crystal; space group; functional; result
ZrCu2; I4/mmm; DFT (PBE); "unit cell volume 93.66 Å³; number of formula units Z 2"
W4Al3; I4/mmm; r2SCAN meta-GGA; "unit cell volume (Z = 2) 215.6 Å³; volume per atom 15.40 Å³"
Nb3GeC; Cmcm; DFT (PBEsol); unit cell volume (20 atoms) 289.2 Å³
Pt2AuCu2Pd3; C2/m; PET-OMAD-S (machine-learned potential); "unit cell volume 228.1 Å³; number of atoms in the cell 16"
MgMn4Be10As10; C2/m; MS2; unit cell volume (Z = 2) 766.0 Å³
CuSn4; Ccce; DFT (PBE); "unit cell volume 494.0 Å³; number of atoms in the cell 20"
SrPtGe; P213; r2SCAN+rVV10; unit cell volume (12 atoms) 287.3 Å³
Al2SbF; P-6m2; DFT-LDA; "unit cell volume (8 atoms) 150.6 Å³; volume per atom 18.82 Å³"
TlSe-type KInS2; I4/mcm; r2SCAN+SOC; "unit cell volume 409.9 Å³; number of atoms in the cell 16"
InAlAsSb; Pmm2; r2SCAN+D4; "unit cell volume 226.6 Å³; number of atoms in the cell 8"
La4In2O; I4/mmm; r2SCAN meta-GGA; "unit cell volume 424.0 Å³; number of atoms in the cell 14"
2H-MoTe2; P63/mmc; rev-vdW-DF2; unit cell volume (Z = 2) 152.1 Å³
Rb3TbF6; R3; r2SCAN meta-GGA; "unit cell volume (hexagonal axes) 643.8 Å³; number of atoms in the cell 30"
CoVSe4; Cmmm; DFT-LDA; "unit cell volume 217.6 Å³; number of formula units Z 2"
Gd3RuRh; P63/m; PBE+U; "unit cell volume 247.4 Å³; number of atoms in the cell 10"
SnSi4; C2; PET-OMAD-S (machine-learned potential); "unit cell volume 448.6 Å³; number of atoms in the cell 20"
FePbAs; P4/nmm; r2SCAN+rVV10; "unit cell volume 127.4 Å³; number of atoms in the cell 6"
indium mononitride; P42/mnm; HSE06 hybrid DFT; unit cell volume (Z = 4) 129.6 Å³
Cu2Be2Te3; I-4m2; HSE06+D3; "unit cell volume (14 atoms) 278.6 Å³; volume per atom 19.90 Å³"
Pd7ZnSb2Te2; I4/mmm; r2SCAN meta-GGA; "unit cell volume 480.7 Å³; number of formula units Z 2"
SrCaTiO4; I4mm; r2SCAN meta-GGA; "unit cell volume 182.0 Å³; number of atoms in the cell 14"
Mo2Co; Fm-3m; DFT (PBE); "unit cell volume 188.0 Å³; number of atoms in the cell 12"
NaCaBeF5; C2/c; r2SCAN meta-GGA; "unit cell volume 432.6 Å³; number of atoms in the cell 32; volume per atom 13.52 Å³"
Ca2Y4Au4ZnAgIn6; Imm2; HSE06 hybrid DFT; unit cell volume (Z = 2) 830.2 Å³
Ca2Pd6Si; R-3m; r2SCAN meta-GGA; "unit cell volume (hexagonal axes) 471.4 Å³; number of formula units Z 3; volume per atom 17.46 Å³"
Pb4SnS5; I4/mmm; HSE06 hybrid DFT; unit cell volume (Z = 2) 524.0 Å³
orthorhombic tridymite (silicon(IV) oxide); C2221; Tersoff (force field); "unit cell volume 376.9 Å³; number of atoms in the cell 24"
Li5UO5; C2/m; r2SCAN+U; "unit cell volume 246.2 Å³; number of formula units Z 2"
Cd2HfSnO6; R3; DFT (PBE); "unit cell volume (hexagonal axes) 389.7 Å³; number of formula units Z 3; volume per atom 12.99 Å³"
Sc2Au3Ag; P4mm; r2SCAN meta-GGA; "unit cell volume (6 atoms) 110.2 Å³; volume per atom 18.37 Å³"
MgHgS2; I-42d; PET-OMat-S (machine-learned potential); "unit cell volume 398.5 Å³; number of formula units Z 4; volume per atom 24.90 Å³"
PdNi3Si2; P-6m2; DFT (PBEsol); "unit cell volume 69.55 Å³; number of atoms in the cell 6"